First-principles data

DFT (r2SCAN) run on OsIrAl2 (Fm-3m) finished: net magnetization = 0.00 μB/atom
DFT (r2SCAN) run on ScTaAl2 (P4/mmm, #123) finished: net magnetization = 0.00 μB/atom
DFT (r2SCAN) run on Li2UTa3N6 (C2/m, #12) finished: net magnetization = 0.00 μB/atom
DFT (r2SCAN) run on Zr3N4 (P63/m, #176) finished: net magnetization = 0.00 μB/atom
DFT-PBEsol run on Co6Ni2AgAl6 (Fmmm, #69) finished: net magnetization = 0.46 μB/atom
hybrid DFT (HSE06) run on Ba6Mo3TeO18 (R3, #146) finished: net magnetization = 0.00 μB/atom
r2SCAN+U run on Cu3NiF6 (C2/m) finished: net magnetization = 0.00 μB/atom
DFT (r2SCAN) run on LaCo2GeSi (I4mm, #107) finished: net magnetization = 0.00 μB/atom
DFT (r2SCAN) run on Al4SiO7 (Pmn21, #31) finished: net magnetization = 0.00 μB/atom
r2SCAN+rVV10 run on La2SnO (I-42d, #122) finished: net magnetization = 0.00 μB/atom
DFT (r2SCAN) run on Fe3Ir5 (Cmmm, #65) finished: net magnetization = 0.00 μB/atom
hybrid DFT (HSE06) run on SrGeSe2 (Pmc21) finished: net magnetization = 0.00 μB/atom